Calculated properties

crystal & symmetry & system & theory & result \\
\hline
Ga$_{2}$PAs & P3m1 & at the lattice parameters of In$_{2}$PAs & r2SCAN & mean distance to the closest neighbouring atom 2.576 angstrom; average Ga-site bond length (4 nearest neighbors) 2.601 angstrom \\
potassium selenate tellurate (K$_{2}$(H$_{6}$TeO$_{6}$)(SeO$_{4}$)) & C2/c & (111) face, terminated by KH$_{2}$ over K & r2SCAN & computed energy gap at the surface 4.28 eV \\
Sn$_{5}$TeS$_{4}$ & C2/m & - & HSE06+SOC & 300 K thermoelectric power (TEP) without doping -15 uV/K; 600 K thermoelectric power (TEP) without doping 7 uV/K; 900 K thermoelectric power (TEP) without doping 12 uV/K \\
La$_{3}$Au$_{9}$In$_{2}$ & Immm & - & r2SCAN & real part of the dielectric function at 633 nm -9.5; imaginary dielectric function ε$_{2}$(633 nm) 15 \\
La$_{2}$GaSn$_{8}$ & P4/mmm & - & r2SCAN & electronic density of states at the Fermi level N(E$_{F}$) 0.53 per eV per atom \\
HfAl$_{2}$Mn$_{3}$ & P4/mmm & - & PBEsol+DMFT & long-time d-shell moment in the paramagnet (maximum over sites) 2.826 Bohr magnetons; maximum instantaneous local moment of a d shell 3.136 Bohr magnetons \\
HoRhGe$_{2}$ & Immm & - & r2SCAN & avg. imaginary dielectric constant from band-to-band transitions (800–2500 nm) 26.3; volume-normalized absorption cross-section of a small spherical particle in water, averaged over λ = 700–1350 nm 6.6 μm² per μm³; volume-normalized absorption cross-section of a small spherical particle in water, averaged over λ = 400–700 nm 13.8 μm² per μm³ \\
MgIn$_{15}$Bi$_{4}$ & P4/mmm & - & r2SCAN+rVV10 & cell volume per atom 27.2 Å³ per atom \\